Compound & Symmetry & Case & Functional & Remark & Result \\
\hline
rhombohedral TiNb$_{3}$O$_{6}$ & No. 148 & - & HSE06 + SOC & - & undoped conductivity over relaxation time (900 K) 0.0027 ×10¹⁸ per Ω m s \\
Ca2LaNbO6 & Pc & at 300 K & DFT (r2SCAN) & - & lattice thermal conductivity within one 100 nm grain (a) 1.4 W/(m K); lattice thermal conductivity within one 100 nm grain (b) 1.4 W/(m K); lattice thermal conductivity within one 100 nm grain (c) 1.4 W/(m K) \\
tetragonal LaMgGeH & No. 129 & - & DFT (r2SCAN) & - & interband ε2 (3 eV) 18; interband ε2 (5 eV) 7.5 \\
rhombohedral Ca3SiO5 & R3m & interstitial H & hybrid DFT (HSE06) & The perfect crystal gains by a distortion that a defect or a carrier set off in another calculation, so it is probably unstable at 0 K, and these numbers are for the undistorted form & transition level above valence band (+1/-1) 3.21 eV; transition level below conduction band (+1/-1) 1.62 eV \\